DFT results

| Crystal | Symmetry | Functional | Remark | Result |
|---|---|---|---|---|
| glassy Ga<sub>0.5</sub>Si<sub>0.3</sub>W<sub>0.2</sub>O<sub>1.95</sub> | - | r²SCAN+rVV10 | a learned potential made the glass | Cahill-Pohl lower limit to the thermal conductivity at 300 K 0.74 W/m·K; high-temperature limit of the Cahill-Pohl minimum thermal conductivity 0.80 W/m·K; longitudinal sound speed c<sub>L</sub> 3.99 km s⁻¹; shear-wave velocity V<sub>S</sub> 2.27 km s⁻¹ |
| Sc5Cu2Al4 | Pbam | r2SCAN | - | scandium 3d density of states at the Fermi energy per eV per scandium atom 0.88; copper 3d density of states at the Fermi energy per eV per copper atom 0.11; aluminum 3p density of states at the Fermi energy per eV per aluminum atom 0.24 |
| Sr3CrN4 | Pmn21 | r2SCAN | - | mean Bader atomic volume of strontium 19.5 Å3; mean Bader atomic volume of chromium 8.2 Å3; mean Bader atomic volume of nitrogen 19.6 Å3 |
| T′-lanthanum cuprate | - | vdW-DF3-opt2 | - | D(E) averaged from about 0.4 eV below to about 0.4 eV above E<sub>F</sub> 0.255 states/eV per atom |